| Crystal | Space group | Case | Theory | Remark | Result |
|---|---|---|---|---|---|
| TiPd6Cu5 | Cmmm | - | r2SCAN | - | unscreened Drude ħω_p 4.31 eV; minimum unscreened plasma energy over polarizations 3.81 eV; plasmonic quality factor −ε$_1$/ε$_2$ at 633 nm 0.25; total solar absorptance of an opaque surface 35 %; luminous transmittance of a 10 nm thick film 15 %; spectral width of the hyperbolic regime 0.00 eV |
| K3Zn2F7 | I4/mmm | K on Zn's site | r²SCAN with HSE06 band edges | further charges may be stable | unpaired-electron count n$_{unp}$ at a net charge of 0 1; unpaired-electron count n$_{unp}$ at a net charge of -1 0.00 |
| Ca5MgGa6 | Immm | - | r2SCAN | - | calculated energy band gap 0.00 eV |
| La$_3$Au$_3$Bi$_4$ | I-43d | (110)-oriented surface, outermost layer LaAu, subsurface Bi, from the bulk band edges | r²SCAN+rVV10 | - | surface ionization energy 4.12 eV |
| ordered LaGe$_{0.5}$Si$_{1.5}$ | Pmm2 | - | r2SCAN | - | real part of the dielectric constant at a wavelength of 633 nm -9.5; ε″(633 nm) 16 |
| Tl$_2$NiF$_4$ | I4/mmm | - | r²SCAN+U | - | electron band mass 0.59 m_e |
| (CH$_3$NH$_3$)$_2$NaRuBr$_6$ | C2/m | - | r²SCAN+rVV10 | - | saturation magnetization 0.035 T |
| LiTaO$_2$ | P6$_3$/mmc | (0001)-oriented surface, outermost layer a half-occupied layer of Li, subsurface O, from the bulk band edges | HSE06 | The ionisation energy lies outside the usual range, so it may be wrong | surface ionization energy 1.34 eV |
| Sr$_2$WO$_5$ | Cmcm | - | r2SCAN | - | formation energy from the elements -2.81 eV per atom |
| TlLaTe$_4$ | P4/nbm | - | r²SCAN+rVV10 | - | calculated energy band gap 0.57 eV |
| SrNiCoF6 | P-31c | - | r²SCAN+U | - | linear pressure coefficient of E$_g$ -10.3 meV/GPa; calculated hydrostatic deformation potential of the gap (dE_g/dlnV) 0.78 eV; calculated a$_V$ (lowest direct gap) 0.80 eV; slope of ln(magnetic moment) vs. ln(volume) -0.01; bulk modulus −V(∂P/∂V) 75.9 GPa |
| Ba$_2$PdGe | Amm2 | - | r2SCAN | - | unscreened Drude ħω_p 2.09 eV; minimum unscreened plasma energy over polarizations 1.14 eV; lowest bulk plasmon energy 8.50 eV; total solar absorptance of an opaque surface 56 %; luminous transmittance of a 10 nm thick film 34 %; spectral width of the hyperbolic regime 0.00 eV |
| GaSbTeO$_6$ | P312 | - | PBEsol | doubtful | static dielectric constant ε$_0$ 18.8 |
| FeNiAs | P-62m | spins parallel | PBEsol+SOC | - | calculated energy band gap 0.00 eV |
| CdSn3TeSSe2 | Amm2 | - | PBEsol | - | lowest zone-centre optic mode frequency (negative when imaginary) 21.49 1/cm |
| antiperovskite Sr$_3$PbO | Pm-3m | valence-band holes | r²SCAN+SOC | The undoped crystal's own electrons and holes change the coefficient by 10 μV/K or more up to 10¹⁹ per cm³ at 300 K, up to 10¹⁹ at 600 K and up to 10²⁰ at 900 K, and the second set's often at heavier doping and lower temperature too. Those values hang on the gap, and on giving electrons and holes the same relaxation time. r2SCAN usually makes a gap too narrow. HSE06 gives these bands a gap of 0.02 eV | thermoelectric power (TEP) at 900 K with doping of 1e+18 per cubic centimetre 34 μV/K; thermoelectric power (TEP) at 900 K with doping of 1e+19 per cubic centimetre 56 μV/K; thermoelectric power (TEP) at 900 K with doping of 1e+20 per cubic centimetre 104 μV/K |